Simulation summary

SmBiAl2Mo2O12 (P2_1, no. 4) by r²SCAN+U -> enthalpy of formation -2.6 eV atom⁻¹